Simulation summary

Within r2SCAN with HSE06 band edges, a phosphorus dopant on a silicon site (P_Si) in K₄Na₂Si₆O₁₅ (space group C2/c) (site 8f at 0.07 0.25 0.89, in the growth that favours it most) is found to have a charge-state +1 formation energy (E_F at the VB maximum) of -2.46 eV and a charge-state -1 formation energy (E_F at the VB maximum) of 6.67 eV.

A titanium-site vacancy (V_Ti) in Ag₂Ti₄O₉ (space group C2/m) (site 4i at 0.3 0 0.61, in equilibrium with the phases into which the crystal would decompose) was studied in r2SCAN with HSE06 band edges, where its charge-state -3 formation energy (E_F at the VB maximum) equals 4.36 eV and its charge-state -4 formation energy (E_F at the VB maximum) equals 5.78 eV.

An indium dopant on a tin site (In_Sn) in SnNb₂O₆ (space group C2/c) (in the growth that favours it most) was studied in r2SCAN with HSE06 band edges, where its charge-state +1 formation energy (E_F at the VB maximum) equals 0.02 eV, its charge-state 0 formation energy (E_F at the VB maximum) equals 1.01 eV and its charge-state -1 formation energy (E_F at the VB maximum) equals 2.35 eV.

Within r2SCAN+rVV10 with HSE06 band edges, a phosphorus dopant on a sulfur site (P_S) in BaS₃ (space group P-42₁m) (site 2c at 0 0.5 0.21, in the growth that favours it most) is found to have a charge-state +1 formation energy (E_F at the VB maximum) of 1.41 eV, a charge-state 0 formation energy (E_F at the VB maximum) of 2.03 eV and a charge-state -1 formation energy (E_F at the VB maximum) of 3.08 eV.

A copper antisite on the silver site (Cu_Ag) in AgCuS (space group Pnma) (in the growth that favours it most) was studied in r2SCAN with HSE06 band edges, where its charge-state 0 formation energy (E_F at the VB maximum) equals 0.23 eV and its charge-state -2 formation energy (E_F at the VB maximum) equals 3.12 eV.

Within r2SCAN with HSE06 band edges, a hydrogen interstitial (Hᵢ) in Ba₂LaBiO₆ (space group C2/m) (in the growth that favours it most) (remark: further charges may be stable) is found to have a charge-state +1 formation energy (E_F at the VB maximum) of -1.49 eV and a charge-state -1 formation energy (E_F at the VB maximum) of 4.21 eV.

Zn on S's site in 4H-ZnS (space group P63mc) (site 2a at 0 0 0.19, in the growth that favours it most) was studied in r2SCAN with HSE06 band edges (remark: further charges may be stable), where its charge-state +2 formation energy (E_F at the VB maximum) equals -0.51 eV, its charge-state +1 formation energy (E_F at the VB maximum) equals 1.24 eV, its charge-state 0 formation energy (E_F at the VB maximum) equals 3.23 eV, its charge-state -1 formation energy (E_F at the VB maximum) equals 6.01 eV, its charge-state -2 formation energy (E_F at the VB maximum) equals 9.48 eV and its charge-state -3 formation energy (E_F at the VB maximum) equals 13.15 eV.

Within r2SCAN with HSE06 band edges, interstitial F in diamond-cubic Ge (space group Fd-3m) (in the growth that favours it most) (remark: further charges may be stable) is found to have a charge-state -1 formation energy (E_F at the VB maximum) of 1.58 eV.